At the r2SCAN+U level, BaCu(SO4)2 (P-1) shows an electric field gradient V_zz at Ba of 7.78 ×10²¹ V/m², a η of the EFG at Ba of 0.20, a magnitude of C_Q(Ba) of 44.4 MHz, a highest Ba NQR frequency of 22.4 MHz, an electric field gradient V_zz at Cu of -23.9 ×10²¹ V/m² and a η of the EFG at Cu of 0.11.
At the DFT-r2SCAN level, Sr2NiPd3As4 (P-4m2) shows an electric field gradient V_zz at Sr of 0.57 ×10²¹ V/m², a η of the EFG at Sr of 0.40, a magnitude of C_Q(Sr) of 4.20 MHz, a highest Sr NQR frequency of 0.692 MHz, an electric field gradient V_zz at Ni of -0.85 ×10²¹ V/m² and a η of the EFG at Ni of 0.00.
At the DFT-r2SCAN level, monoclinic LiYb2OsO6 (No. 14) shows an electric field gradient V_zz at Li of 0.059 ×10²¹ V/m², a η of the EFG at Li of 0.83, a magnitude of C_Q(Li) of 0.057 MHz and a highest Li NQR frequency of 0.032 MHz.
At the DFT-r2SCAN level, monoclinic La2Co2Al2C (No. 12) shows an electric field gradient V_zz at C of -3.17 ×10²¹ V/m² and a η of the EFG at C of 0.21.
At the DFT-r2SCAN level, MgMoRh6 (P4/mmm) shows an electric field gradient V_zz at Mg of 0.44 ×10²¹ V/m², a η of the EFG at Mg of 0.00, a magnitude of C_Q(Mg) of 2.11 MHz, a highest Mg NQR frequency of 0.632 MHz, an electric field gradient V_zz at Mo of -0.28 ×10²¹ V/m² and a η of the EFG at Mo of 0.00.
At the r2SCAN+U+rVV10 level, monoclinic TlCuMnCl5 (No. 15) shows an electric field gradient V_zz at Tl of 9.47 ×10²¹ V/m², a η of the EFG at Tl of 0.03, an electric field gradient V_zz at Cu of -14.3 ×10²¹ V/m², a η of the EFG at Cu of 0.00, a magnitude of C_Q(Cu) of 76.1 MHz and a highest Cu NQR frequency of 38.1 MHz.
According to DFT-r2SCAN, Ti2TaNi2Al5 (P4/mbm) has an electric field gradient V_zz at Ti of 3.67 ×10²¹ V/m², a η of the EFG at Ti of 0.76, a magnitude of C_Q(Ti) of 21.9 MHz, a highest Ti NQR frequency of 4.40 MHz, an electric field gradient V_zz at Ta of 5.25 ×10²¹ V/m² and a η of the EFG at Ta of 0.00.
According to r2SCAN+rVV10, orthorhombic C6H8MnN8O4 (No. 58) has an electric field gradient V_zz at Mn of 5.05 ×10²¹ V/m², a η of the EFG at Mn of 0.08, a magnitude of C_Q(Mn) of 40.3 MHz, a highest Mn NQR frequency of 12.1 MHz, an electric field gradient V_zz at O of -12.0 ×10²¹ V/m² and a η of the EFG at O of 0.51.